compound & space group & theory & remark & result \\
\hline
LiHg2GaSe4 & I-4 & vdW-DF3-opt2 & - & cell volume 419.6 Å³; number of formula units Z 2 \\
Ce5NaTe8 & I-4 & r²SCAN+rVV10 & - & cell volume 881.7 Å³; number of atoms in the cell 28 \\
Li3MgGa4 & P-4m2 & DFT-r2SCAN & - & cell volume (8 atoms) 129.2 Å³; volume per atom 16.15 Å³ \\
BaRa & Pm-3m & DFT-PBE & - & cell volume (Z = 1) 133.4 Å³ \\
Rh2NiMg8 & C2/m & DFT-r2SCAN & - & cell volume (22 atoms) 379.5 Å³ \\
Au2Nb4Ta5 & P-1 & DFT-r2SCAN & - & cell volume (Z = 1) 195.7 Å³ \\
GaTi3O & Cmcm & DFT-r2SCAN & - & cell volume (20 atoms) 268.4 Å³ \\
In3AlN4 & R3m & DFT-PBEsol & - & cell volume (hexagonal axes) 341.0 Å³; number of atoms in the cell 24 \\
Cu3FeTi4 & P4/mmm & DFT-r2SCAN & doubtful & cell volume 113.1 Å³; number of formula units Z 1 \\
Li2KP & Pmmn & LAK & - & cell volume (8 atoms) 170.6 Å³ \\
Ca2K2AsP & P4mm & DFT-HSE06 & - & cell volume 195.2 Å³; number of formula units Z 1 \\
PtNiCs4Sb4 & C2/m & DFT-r2SCAN & - & cell volume (Z = 2) 780.0 Å³; volume per atom 39.00 Å³ \\
rocksalt LiH & - & r²SCAN+D3(BJ) & - & cell volume (8 atoms) 62.41 Å³ \\
CuFe2ScZr2 & I4mm & DFT-PBEsol & - & cell volume 374.4 Å³; number of formula units Z 4 \\
HfS & I4_1md & DFT-r2SCAN & - & cell volume (8 atoms) 136.7 Å³ \\
NiTa2B2 & P4/mbm & DFT-PBE & - & cell volume (Z = 2) 112.9 Å³; volume per atom 11.29 Å³ \\